Formula	Symmetry	Theory	Incompressibility [GPa]
titanium diselenide	R3̄m	r2SCAN+D3(BJ)	37
V₃W₂Mo₃	Immm	r²SCAN	257
ZnAs2O4	P42/mbc	r²SCAN	59
Zr₄PS₅	C2/m	r²SCAN	76
Y₃HfAl₈	R3m	r²SCAN	94
Ag3Au2Zn	Cmmm	r²SCAN	120
Y₃Ag₄InO₈	R3̄m	MACE-MPA-0 (machine-learned potential)	97
ScPdAgGa	F4̄3m	r²SCAN	120
TiV₂C₂	Immm	r²SCAN	213
HfNiCuIn	F4̄3m	GGA-PBEsol	151
BaCa₆O(AsO₄)₄	R3̄m	r²SCAN	92
Cd₂AsP	P2₁2₁2₁	r²SCAN	63
bismuth arsenide	R3m	r2SCAN+rVV10	46
Cd₄ZnSeTe₄	I4̄m2	PET-OMAD-S (machine-learned potential)	43
La₇RuPt₄	Cm	r²SCAN	58
InAl₂BS₆	P3₁	r²SCAN	42